We ran MACE-MPA-0+D3(BJ) (machine-learned potential) on Pb3ZnS4 (R-3m) and found that its unit cell volume (hexagonal axes, Z = 3) is 557.6 Å³. When Ca2ICl3 (Cm) is calculated with DFT-LDA, the unit cell volume is 703.5 Å³ and the number of formula units Z is 4. When CaSrPb2Se4 (P2/m) is calculated with r²SCAN, the unit cell volume (8 atoms) is 234.1 Å³. When gallium antimonide is calculated with GGA-PBEsol, the unit cell volume (Z = 4) is 228.3 Å³. When Hf2Mg2AsP3 (Pm) is calculated with MACE-MPA-0 (machine-learned potential), the unit cell volume is 153.0 Å³, the number of formula units Z is 1 and the volume per atom is 19.13 Å³. When Co3Fe3Mn2 (Pmm2) is calculated with GGA-PBEsol (remark: doubtful), the unit cell volume (8 atoms) is 81.05 Å³. When Sn4Cd2La3 (C2/m) is calculated with HSE, the unit cell volume is 519.3 Å³ and the number of atoms in the cell is 18. When C15 Co2Ta (Fd-3m) is calculated with mBEEF, the unit cell volume is 300.7 Å³, the number of atoms in the cell is 24 and the volume per atom is 12.53 Å³.